Simulation summary

monoclinic La2AsN (P2/c, #13)
functional: r2SCAN+rVV10
unsigned quadrupole coupling constant (QCC) of N: 0.973 MHz
max. NQR freq. (N): 0.861 MHz

orthorhombic La2FePtSi4 (Amm2, #38)
functional: DFT (r2SCAN)
mass density: 6.97 g cm⁻³

monoclinic Ag2Cr2GeS6 (C2/m, #12)
functional: DFT (r2SCAN)
ratio of bulk modulus to shear modulus: 2.46
longitudinal sound velocity: 3.87 km s⁻¹
shear wave velocity: 1.99 km s⁻¹
Debye sound velocity vD: 2.23 km s⁻¹
Debye temperature θD: 241 K
minimum lattice thermal conductivity κ_min: 0.58 W/(m K)

tetragonal SrTaNO2 (P4mm, #99)
functional: DFT (r2SCAN)
orientationally averaged electronic relative permittivity εr,∞: 5.154
direction-averaged n(0): 2.270

cubic Al4GeS4 (Pa-3, #205)
functional: DFT (r2SCAN)
ratio of bulk modulus to shear modulus: 1.27
longitudinal sound velocity: 5.70 km s⁻¹
shear wave velocity: 3.53 km s⁻¹
Debye sound velocity vD: 3.89 km s⁻¹
Debye temperature θD: 418 K
minimum lattice thermal conductivity κ_min: 0.92 W/(m K)

P63/mmc Os(10-11) on Pnma Ni2Si(100), fit 2
functional: r2SCAN+rVV10
ideal work of separation (W_sep): 4.67 J/m^2
shortest interatomic distance across the interface: 2.33 Å
work function of Os minus that of Ni2Si: 0.804 eV

rhombohedral CsMgH3 (R-3m, #166), (10-14) facet, terminated by half a layer of Mg2H2, with 2 H beneath, from the bulk band edges
functional: DFT (r2SCAN)
surface ionization potential (IP): 5.01 eV

orthorhombic AgAl3As2Te2 (Fmm2, #42)
functional: hybrid DFT (HSE06)
computed smallest direct band-gap energy Eg,dir: 1.79 eV

gallium(III) nitride, (C_N + Mn_Ga) complex
functional: hybrid DFT (HSE06)
remark: the host may rearrange around C_N(+3)
binding energy of the complex (positive means attraction) for EF at the VBM: 0.94 eV

geikielite (magnesium metatitanate) (R-3, #148)
functional: the study of doping limits (r2SCAN, against HSE06's band edges)
E_CBM − E_pin for n-type doping: 0.32 eV
lowest Fermi level attainable by p-type doping, referenced to the VBM: 2.07 eV

Na2Hg2IrO6 (C2/m)
functional: DFT (r2SCAN)
effective hole mass along a direction tilted 7° from the normal to the a–b plane: 11 m0
hole effective mass along b: 14 m0
hole band mass in a direction inclined at 7° to [100]: 19 m0

NbPtCu4 (F-43m)
functional: hybrid DFT (HSE06)
lowest Γ-point phonon frequency excluding acoustic modes (imaginary reported as negative): 92.58 cm⁻¹